## BaTiS2O (P4/mmm)
TPSS results
remark: doubtful: it includes the strain energy of another functional's geometry
excess enthalpy over a mechanical mixture of Pm-3m BaTiO3 and Pm-3m BaTiS3: 50.11 meV per atom